Computed values

* SrTaSbO6 [P312]: r2SCAN self-trapping energy E_ST for electrons 0.23 eV, depth of the electron polaron state below the conduction band minimum 1.42 eV, self-trapping energy E_ST of an electron polaron on a metal or metalloid atom 0.23 eV